Mn3In2F8 [C2/m] by r2SCAN+U+rVV10 → vibrational contribution to the entropy at 50 K 64 J/(mol K), vibrational contribution to the entropy at 100 K 152 J/(mol K), vibrational contribution to the entropy at 200 K 306 J/(mol K), vibrational contribution to the entropy at 298 K 416 J/(mol K), vibrational contribution to the entropy at 600 K 630 J/(mol K), vibrational contribution to the entropy at 1000 K 793 J/(mol K)
Cd(OH)Cl [P63mc] by r2SCAN+rVV10 → vibrational contribution to the entropy at 50 K 15.2 J/(mol K), vibrational contribution to the entropy at 100 K 37.2 J/(mol K), vibrational contribution to the entropy at 200 K 74.0 J/(mol K), vibrational contribution to the entropy at 298 K 101.6 J/(mol K), vibrational contribution to the entropy at 600 K 158.0 J/(mol K), vibrational contribution to the entropy at 1000 K 203.2 J/(mol K) [expt.: standard entropy = 21 cal/(mol K) (298 K)]
T′-lanthanum copper oxide (La2CuO4) by r2SCAN meta-GGA → vibrational contribution to the entropy at 50 K 10.5 J/(mol K), vibrational contribution to the entropy at 100 K 42.7 J/(mol K), vibrational contribution to the entropy at 200 K 112.7 J/(mol K), vibrational contribution to the entropy at 298 K 168.0 J/(mol K), vibrational contribution to the entropy at 600 K 280.0 J/(mol K), vibrational contribution to the entropy at 1000 K 366.8 J/(mol K)
rhombohedral scandium(III) fluoride (ScF3) [R-3c] by r2SCAN meta-GGA → vibrational contribution to the entropy at 50 K 8.4 J/(mol K), vibrational contribution to the entropy at 100 K 29.2 J/(mol K), vibrational contribution to the entropy at 200 K 69.2 J/(mol K), vibrational contribution to the entropy at 298 K 100.0 J/(mol K), vibrational contribution to the entropy at 600 K 163.2 J/(mol K), vibrational contribution to the entropy at 1000 K 212.4 J/(mol K) [expt.: ScF3 (Pm-3m): standard entropy = 92 J/(mol K) (298 K)]
SrZnO2 [R-3m] by r2SCAN meta-GGA → vibrational contribution to the entropy at 50 K 12.0 J/(mol K), vibrational contribution to the entropy at 100 K 36.8 J/(mol K), vibrational contribution to the entropy at 200 K 79.6 J/(mol K), vibrational contribution to the entropy at 298 K 110.8 J/(mol K), vibrational contribution to the entropy at 600 K 173.6 J/(mol K), vibrational contribution to the entropy at 1000 K 222.8 J/(mol K)
TlAsF6 [R-3] by r2SCAN meta-GGA → vibrational contribution to the entropy at 50 K 52.8 J/(mol K), vibrational contribution to the entropy at 100 K 104.0 J/(mol K), vibrational contribution to the entropy at 200 K 180.0 J/(mol K), vibrational contribution to the entropy at 298 K 238.4 J/(mol K), vibrational contribution to the entropy at 600 K 360.8 J/(mol K), vibrational contribution to the entropy at 1000 K 458.4 J/(mol K)
BeHgS2 [I-42d] by r2SCAN meta-GGA → vibrational contribution to the entropy at 50 K 20.4 J/(mol K), vibrational contribution to the entropy at 100 K 43.6 J/(mol K), vibrational contribution to the entropy at 200 K 83.6 J/(mol K), vibrational contribution to the entropy at 298 K 115.2 J/(mol K), vibrational contribution to the entropy at 600 K 178.4 J/(mol K), vibrational contribution to the entropy at 1000 K 228.0 J/(mol K)
NiSiY [Pnma] by r2SCAN meta-GGA → vibrational contribution to the entropy at 50 K 6.3 J/(mol K), vibrational contribution to the entropy at 100 K 26.7 J/(mol K), vibrational contribution to the entropy at 200 K 64.2 J/(mol K), vibrational contribution to the entropy at 298 K 90.6 J/(mol K), vibrational contribution to the entropy at 600 K 140.7 J/(mol K), vibrational contribution to the entropy at 1000 K 178.5 J/(mol K)
RbF·H2O [Pnma] by r2SCAN meta-GGA → vibrational contribution to the entropy at 50 K 20.0 J/(mol K), vibrational contribution to the entropy at 100 K 49.5 J/(mol K), vibrational contribution to the entropy at 200 K 91.5 J/(mol K), vibrational contribution to the entropy at 298 K 121.0 J/(mol K), vibrational contribution to the entropy at 600 K 181.5 J/(mol K), vibrational contribution to the entropy at 1000 K 232.5 J/(mol K)
AuCuF4 [P-1] by r2SCAN meta-GGA → vibrational contribution to the entropy at 50 K 24.0 J/(mol K), vibrational contribution to the entropy at 100 K 61.8 J/(mol K), vibrational contribution to the entropy at 200 K 127.8 J/(mol K), vibrational contribution to the entropy at 298 K 177.0 J/(mol K), vibrational contribution to the entropy at 600 K 274.2 J/(mol K), vibrational contribution to the entropy at 1000 K 348.6 J/(mol K)
Ruddlesden–Popper dipotassium nickel tetrafluoride (K2NiF4) by r2SCAN+U → vibrational contribution to the entropy at 50 K 14.7 J/(mol K), vibrational contribution to the entropy at 100 K 58.1 J/(mol K), vibrational contribution to the entropy at 200 K 139.3 J/(mol K), vibrational contribution to the entropy at 298 K 198.8 J/(mol K), vibrational contribution to the entropy at 600 K 313.6 J/(mol K), vibrational contribution to the entropy at 1000 K 401.1 J/(mol K)
Ga7AlO12 [P-1] by r2SCAN meta-GGA → vibrational contribution to the entropy at 50 K 12 J/(mol K), vibrational contribution to the entropy at 100 K 64 J/(mol K), vibrational contribution to the entropy at 200 K 198 J/(mol K), vibrational contribution to the entropy at 298 K 324 J/(mol K), vibrational contribution to the entropy at 600 K 614 J/(mol K), vibrational contribution to the entropy at 1000 K 854 J/(mol K)
Ba3Fe2O9W [P-3m1] by r2SCAN+U → vibrational contribution to the entropy at 50 K 24 J/(mol K), vibrational contribution to the entropy at 100 K 93 J/(mol K), vibrational contribution to the entropy at 200 K 231 J/(mol K), vibrational contribution to the entropy at 298 K 344 J/(mol K), vibrational contribution to the entropy at 600 K 576 J/(mol K), vibrational contribution to the entropy at 1000 K 760 J/(mol K)
AlCrMoO6 [P4_2nm] by r2SCAN+U → vibrational contribution to the entropy at 50 K 2.7 J/(mol K), vibrational contribution to the entropy at 100 K 18.9 J/(mol K), vibrational contribution to the entropy at 200 K 71.1 J/(mol K), vibrational contribution to the entropy at 298 K 126.0 J/(mol K), vibrational contribution to the entropy at 600 K 253.8 J/(mol K), vibrational contribution to the entropy at 1000 K 361.8 J/(mol K)
marcasite-type iron diselenide (FeSe2) [Pnnm] by r2SCAN meta-GGA → vibrational contribution to the entropy at 50 K 3.3 J/(mol K), vibrational contribution to the entropy at 100 K 18.0 J/(mol K), vibrational contribution to the entropy at 200 K 52.2 J/(mol K), vibrational contribution to the entropy at 298 K 78.0 J/(mol K), vibrational contribution to the entropy at 600 K 127.5 J/(mol K), vibrational contribution to the entropy at 1000 K 165.0 J/(mol K) [expt.: standard entropy = 86.8 J/(mol K) (298 K)]
HfNiSi [F-43m] by r2SCAN meta-GGA → vibrational contribution to the entropy at 50 K 5.1 J/(mol K), vibrational contribution to the entropy at 100 K 21.0 J/(mol K), vibrational contribution to the entropy at 200 K 54.3 J/(mol K), vibrational contribution to the entropy at 298 K 79.5 J/(mol K), vibrational contribution to the entropy at 600 K 129.0 J/(mol K), vibrational contribution to the entropy at 1000 K 166.5 J/(mol K)